{"compound": "CsKLiBi", "space_group": "R3m", "method": "r2SCAN+rVV10", "in-plane (ab) electron effective mass [m₀]": 0.12, "electron effective mass along [001] [m₀]": 0.19}
{"compound": "Si3(BO3)4", "space_group": "I-43d", "system": "(111) face", "method": "r2SCAN meta-GGA", "remark": "may be polar", "surface energy [J/m^2]": 1.4}
{"compound": "orthorhombic FeP2(001)/foordite SnNb2O6(100)", "method": "r2SCAN+rVV10", "W_sep [J/m^2]": 1.00, "shortest interatomic distance across the interface [Å]": 1.70, "dipole potential step across the interface [eV]": 1.13}
{"compound": "Sr2LaMg9", "space_group": "R-3m", "method": "r2SCAN meta-GGA", "Re(ε) at 633 nm": -9.9, "Im(ε) at 633 nm": 11}